Simulation summary

* SrMgP2O7 (P21/c): HSE06 calculated band gap 7.4 eV
* K<sub>3</sub>O<sub>7</sub>Si<sub>2</sub>Sm (P6<sub>3</sub>/mcm): HSE06 (remark: 4f levels left out) calculated band gap 5.2 eV